formula, symmetry, functional, maximum on-site magnetic moment [μB], volume magnetization μ0M [T], FM stabilisation energy against the most favourable competing order [meV per magnetic atom]
Fe2Ga2TiN5, "P1, No. 1", r²SCAN, 3.36, 0.00, -181